According to r2SCAN+U, Sr5Ti4MoO15 (space group Cmmm) has a shear modulus of elasticity of 113 GPa, a Young's modulus of 282 GPa, a Poisson coefficient of 0.25, a ρ_calc of 5.28 g/cm3, a bulk modulus of 185 GPa and an A_U of 0.01. According to DFT (r2SCAN), Sc4MnAl3 (space group Pmmm) has a single-crystal elastic constant C11 of 100 GPa, a single-crystal elastic constant C12 of 64.2 GPa, a single-crystal elastic constant C13 of 63.9 GPa, a single-crystal elastic constant C22 of 171 GPa, a single-crystal elastic constant C23 of -2.0 GPa and a single-crystal elastic constant C33 of 167 GPa. According to DFT (r2SCAN), orthorhombic intermetallic LaPd4Au (space group #65) has a lightness in the CIE L*a*b* color space of 82, a CIELAB red-green coordinate a* of -1, a color parameter b* of 4 and a chroma C* of 4. At the r2SCAN+U level, Li2CoFeO4 (space group R-3m) shows a calculated minimum direct energy gap of 2.23 eV.